Calculated properties

We ran r2SCAN with spin–orbit coupling on CuFeHfSc [P4mm] and found that its orbital moments (spins along c, Fe) is 0.024 μB and its orbital moments (spins along a, Sc) is 0.000 μB.

We ran r2SCAN with spin–orbit coupling on CoMg [P4/nmm] and found that its orbital moments (spins along a, Co) is 0.081 μB.

We ran r2SCAN with spin–orbit coupling on Cu2Ni5Co2 [C2/m] and found that its orbital moments (spins along b, Co) is 0.070 μB.

When AuNi6Fe [P4/mmm] is calculated with r2SCAN with spin–orbit coupling, the orbital moments (spins along c, Au) is 0.038 μB and the orbital moments (spins along a, Au) is 0.024 μB.

We ran r2SCAN with spin–orbit coupling on vanadium borate [P21/m] and found that its orbital moments (spins along b, V) is -0.038 μB.

We ran r2SCAN with spin–orbit coupling on BiPd6Fe [Fm-3m] and found that its orbital moments (spins along [1 −1 0], Pd) is 0.013 μB.

We ran r2SCAN with spin–orbit coupling on full-Heusler AlCrRu2 and found that its orbital moments (spins along c, Cr) is -0.014 μB.

We ran r2SCAN with spin–orbit coupling on Co2In2Ga [Immm] and found that its orbital moments (spins along c, Co) is 0.074 μB and its orbital moments (spins along a, Co) is 0.078 μB.

When Ru2CoLa2 [Immm] is calculated with r2SCAN with spin–orbit coupling, the orbital moments (spins along c, Co) is 0.082 μB and the orbital moments (spins along a, Co) is 0.084 μB.

When FeV6Ge [Pm-3] is calculated with r2SCAN with spin–orbit coupling, the orbital moments (spins along a, Fe) is 0.024 μB.

When Bi2Fe [I4/mcm] is calculated with r2SCAN with spin–orbit coupling, the orbital moments (spins along c, Fe) is 0.139 μB and the orbital moments (spins along [1 −1 0], Fe) is 0.150 μB.

We ran r2SCAN with spin–orbit coupling on Pt2CoCr [I4/mmm] and found that its orbital moments (spins along c, Cr) is 0.023 μB, its orbital moments (spins along c, Co) is 0.081 μB, its orbital moments (spins along [110], Cr) is 0.043 μB and its orbital moments (spins along [110], Co) is 0.059 μB.

When Fr2GdAgCl6 [Fm-3m] is calculated with r2SCAN with spin–orbit coupling, the orbital moments (spins along a, Gd) is 0.014 μB.

We ran r2SCAN with spin–orbit coupling on AlFe3Sc2 [P63/mmc] and found that its orbital moments (spins along c, Sc) is -0.003 μB and its orbital moments (spins along a, Sc) is -0.002 μB.

When PtVTi2 [P42/mmc] is calculated with r2SCAN with spin–orbit coupling, the orbital moments (spins along c, V) is -0.031 μB and the orbital moments (spins along a, V) is -0.015 μB.

We ran r2SCAN with spin–orbit coupling on Co4La [I4/mmm] and found that its orbital moments (spins along a, La) is -0.010 μB.

We ran r2SCAN with spin–orbit coupling on Mn2AgSe4 [Fd-3m] and found that its orbital moments (spins along a, Ag) is 0.006 μB, its orbital moments (spins along a, Mn) is 0.017 μB and its orbital moments (spins along a, Se) is 0.012 μB.

When CuFe4Hf [F-43m] is calculated with r2SCAN with spin–orbit coupling, the orbital moments (spins along a, Hf) is -0.036 μB, the orbital moments (spins along a, Fe) is 0.041 μB and the orbital moments (spins along a, Cu) is 0.013 μB.

When VMn2Si [Fm-3m] is calculated with r2SCAN with spin–orbit coupling, the orbital moments (spins along a, Mn) is 0.016 μB and the orbital moments (spins along a, V) is -0.008 μB.

We ran r2SCAN with spin–orbit coupling on SnCrBiO6 [P42nm] and found that its orbital moments (spins along a, Cr) is -0.034 μB.

We ran r2SCAN with spin–orbit coupling on GaPtCoMn [F-43m] and found that its orbital moments (spins along a, Mn) is 0.024 μB, its orbital moments (spins along a, Co) is 0.023 μB and its orbital moments (spins along a, Pt) is 0.028 μB.

When Ti2CrCo [P4/mmm] is calculated with r2SCAN with spin–orbit coupling, the orbital moments (spins along c, Co) is 0.037 μB, the orbital moments (spins along a, Ti) is -0.007 μB and the orbital moments (spins along a, Co) is 0.038 μB.

We ran r2SCAN with spin–orbit coupling on CrIn2SrF8 [P-1] and found that its orbital moments (spins along [1 −0.05 −0.42], Cr) is -0.032 μB.

When LaMnFeC2 [I-4m2] is calculated with r2SCAN with spin–orbit coupling, the orbital moments (spins along a, Fe) is 0.035 μB.

We ran r2SCAN with spin–orbit coupling on RuFe5Ta6 [Cmmm] and found that its orbital moments (spins along a, Ru) is 0.008 μB.

When Bi2CrZr6 [P-62m] is calculated with r2SCAN with spin–orbit coupling, the orbital moments (spins along a, Cr) is -0.038 μB.

We ran r2SCAN with spin–orbit coupling on IrNiMnNb [Pmmm] and found that its orbital moments (spins along c, Ir) is 0.028 μB.

We ran r2SCAN with spin–orbit coupling on Pt3NiCo2 [Cmmm] and found that its orbital moments (spins along c, Ni) is 0.054 μB.

We ran r2SCAN with spin–orbit coupling on rock-salt chromium nitride [Fm-3m] and found that its orbital moments (spins along [1 −1 0], Cr) is -0.022 μB.

When MnAu2Zn8 [Immm] is calculated with r2SCAN with spin–orbit coupling, the orbital moments (spins along a, Au) is 0.000 μB and the orbital moments (spins along b, Au) is -0.005 μB.

When AgCo2Y2 [Cmmm] is calculated with r2SCAN with spin–orbit coupling, the orbital moments (spins along c, Co) is 0.055 μB and the orbital moments (spins along a, Co) is 0.054 μB.

We ran r2SCAN with spin–orbit coupling on CuMg2P2O8 [P-1] and found that its orbital moments (spins along [1 0.82 −0.03], Cu) is 0.024 μB and its orbital moments (spins along [−0.88 1 −0.45], Cu) is 0.028 μB.